Simulation summary

PbMoCl6 [C2/c] by r2SCAN+U+rVV10 -> mean Bader basin volume (Pb) 23.1 Å³, mean Bader basin volume (Mo) 12.2 Å³, mean Bader basin volume (Cl) 28.3 Å³
Y6Bi5Te [C2/m] by r2SCAN+rVV10 -> mean Bader basin volume (Y) 17.4 Å³, mean Bader basin volume (Bi) 44.5 Å³, mean Bader basin volume (Te) 42.5 Å³
TiRhPdGe [I-4m2] by r²SCAN -> mean Bader basin volume (Ti) 9.4 Å³, mean Bader basin volume (Rh) 16.9 Å³, mean Bader basin volume (Pd) 16.2 Å³, mean Bader basin volume (Ge) 15.2 Å³
SrAg2Se2 [P-3m1] by r2SCAN+rVV10 -> mean Bader basin volume (Ag) 21.5 Å³, mean Bader basin volume (Sr) 18.7 Å³, mean Bader basin volume (Se) 30.0 Å³